{"compound": "silicon diselenide", "space_group": "I-4", "system": "gap: HSE06, wavelength: 193, period: 100, width: 30, height: 150", "method": "r2SCAN with the gap of HSE06, with independent particles", "refractive index n of the film at 193 nm": 2.21, "optical constant k of the film at 193 nm": 1.24}
{"compound": "zircon-type scandium vanadate", "system": "gap: HSE06, wavelength: 193, period: 100, width: 30, height: 150", "method": "r2SCAN with the gap of HSE06, with independent particles", "refractive index n of the film at 193 nm": 2.53, "optical constant k of the film at 193 nm": 1.04}